Computed values

Formula & Symmetry & Method & Result \\
\hline
monoclinic ordered Mn$_{8}$Si$_{0.5}$Ge$_{0.5}$ & C2/m, no. 12 & r2SCAN & volume of the unit cell (36 atoms) 385.1 Å³ \\
trigonal Ga$_{3}$Ir$_{3}$NbTa$_{2}$Li$_{3}$ & P3m1, no. 156 & r2SCAN+rVV10 & unit cell volume 170.5 Å³; number of formula units Z 1 \\
tetragonal Ni$_{12}$Pt$_{3}$Mn & P4/mmm, no. 123 & PET-OMat-S (machine-learned potential) & volume of the unit cell 190.6 Å³; number of formula units Z 1 \\
orthorhombic ordered SrSn$_{0.75}$Si$_{0.25}$ & Pmm2, no. 25 & PET-MAD-S 1.6 (machine-learned potential) & cell volume 264.5 Å³; number of atoms in the cell 8 \\